First-principles data

Xe (P63/mmc)
functional: PET-OMAD-S+D3(BJ) (machine-learned potential)
cell volume V: 110.1 Å³
number of atoms in the cell: 2

langasite-type STGS
functional: HSEsol
cell volume V (Z = 1): 296.2 Å³
volume per atom: 12.88 Å³

Ti6TlSnC2 (Fm-3m, No. 225)
functional: DFT-HSE06
cell volume V (40 atoms): 597.4 Å³

SiZr3O8 (P-4m2, No. 115)
functional: DFT-PBEsol
cell volume V (Z = 1): 127.2 Å³
volume per atom: 10.60 Å³

YMgRh2Ge2 (P-3m1, No. 164)
functional: DFT (LDA)
cell volume V (Z = 1): 100.5 Å³

Hf2W7 (P-3m1)
functional: DFT-PBEsol
cell volume V (Z = 1): 148.2 Å³
volume per atom: 16.46 Å³

CsCl-type uranium antimonide
functional: rVV10
cell volume V (2 atoms): 53.94 Å³

TiPt4 (Imma)
functional: DFT-PBEsol
cell volume V: 303.3 Å³
number of formula units Z: 4

InGaN2 (Cm, No. 8)
functional: DFT-PBE
cell volume V (16 atoms): 221.3 Å³
volume per atom: 13.83 Å³

Ba3Al2Ge3 (Fdd2)
functional: DFT-r2SCAN
cell volume V (64 atoms): 2060 Å³

TiTa2SnC4 (R3m, No. 160)
functional: DFT-PBEsol
cell volume V (hexagonal axes, 24 atoms): 271.4 Å³

RbWO3 (Pm-3m, No. 221)
functional: DFT-r2SCAN
cell volume V: 62.47 Å³
number of formula units Z: 1

K2NiCl6 (R-3m, No. 166)
functional: r²SCAN+rVV10
cell volume V (hexagonal axes): 1273 Å³
number of atoms in the cell: 54

Zr3Si3N8 (R3)
functional: DFT-PBEsol
cell volume V (hexagonal axes, 42 atoms): 489.3 Å³

BaSrCu2Sb2 (Imm2, No. 44)
functional: DFT-r2SCAN
cell volume V: 665.6 Å³
number of formula units Z: 4

beta-tin(IV) nitride (P63/m, No. 176)
functional: DFT-PBEsol
cell volume V (14 atoms): 232.1 Å³

CsCoHfS3 (P21/m)
functional: DFT-r2SCAN
cell volume V (12 atoms): 294.5 Å³

Mn4GeS8 (F-43m)
functional: SevenNet-0 (machine-learned potential)
cell volume V (Z = 4): 955.6 Å³

Th2Tc3Al (Cmcm, No. 63)
functional: DFT-r2SCAN
cell volume V (24 atoms): 468.5 Å³

ruthenium nitride (F-43m, No. 216)
functional: DFT-PBEsol
cell volume V (Z = 4): 91.13 Å³

SrPdAg4 (F-43m, No. 216)
functional: DFT-PBEsol
cell volume V (Z = 4): 465.5 Å³
volume per atom: 19.40 Å³

Li2PbGeS4 (I-42m, No. 121)
functional: r²SCAN+rVV10
cell volume V: 329.4 Å³
number of formula units Z: 2

Mg2Bi (I4/mmm, No. 139)
functional: DFT-r2SCAN
cell volume V (6 atoms): 153.1 Å³

Pd2Pt3Zn2 (C2/m, No. 12)
functional: DFT-r2SCAN
cell volume V: 204.0 Å³
number of formula units Z: 2